First-principles data

ZnMnF4 (C2/c, no. 15)
functional: r2SCAN+U
second-order elastic constant C46: 3.0 GPa

VFeNiGa (I-4m2, no. 119)
functional: r2SCAN meta-GGA
remark: metallic, and in good metals electrons carry most of the heat
Pugh ratio (K/G): 2.28
P-wave velocity VP: 6.03 km/s
S-wave velocity VS: 3.17 km/s
average acoustic velocity: 3.54 km/s
Debye temperature (ΘD): 461 K
glass limit of κ_lat: 1.3 W/m·K